Ni4AlGe3 (space group Cm); r2SCAN meta-GGA; electrons per atom (filled shells, Ge 4p) 2.9; band centre from the Fermi level (filled shells, Ge 4p) -4.25 eV
GaSn (space group Pm-3m); r2SCAN meta-GGA; wavelength (dip in reflectance) 720 nm; reflectance (dip in reflectance) 85 %
NdAu2In (space group Fm-3m); r2SCAN meta-GGA; nearest neighbours (Au–In) 3.07 Å; nearest neighbours (Nd–Au) 3.07 Å
AlN (space group P42/mnm), Ti on Al's site; r2SCAN with HSE06 band edges; transition level above valence band (+1/0) 3.69 eV; transition level below conduction band (+1/0) 1.52 eV
AgCuTlInSe4 (space group I-4); BEEF-vdW; volume 28.6 Å³ per atom
wurtzite GaN (space group P63mc), C on N's site next to Fe on Ga's site; r2SCAN meta-GGA; binding energy (positive if they attract) (C_N(0) + Fe_Ga(0) → C_N–Fe_Ga(0)) 1.01 eV
RbTaMoO6 (space group Imma); r2SCAN meta-GGA; volume 15.4 Å³ per atom
AgTiF5 (space group Immm); r2SCAN + spin-orbit coupling; undoped Seebeck coefficient (a, 900 K) -977 μV/K; undoped Seebeck coefficient (b, 900 K) -684 μV/K; undoped Seebeck coefficient (c, 900 K) 1157 μV/K
Ti4Co2In5 (space group P2/m); r2SCAN meta-GGA; mean field temperature 364 K
Bi3Te2S2 (space group C2/m); r2SCAN meta-GGA; net magnetic moment 0.00 μB per atom
Mg2SiSe4 (space group I-42m); r2SCAN+rVV10; formation energy -1.03 eV per atom
β-Ga2O3 (space group C2/m), C on O's site next to interstitial Li; PBE0 (remark: the host may rearrange around C_O–Li_i(+3)); transition level above valence band (+3/+1) 2.31 eV